First-principles data

Rb2Li2ZrTe4 (rubidium lithium zirconium telluride) [C222] / DFT (PBEsol) / electron effective mass 0.96 m₀
La2YSb3O8I2 [I4mm] / DFT (r2SCAN) / electron effective mass 1.08 m₀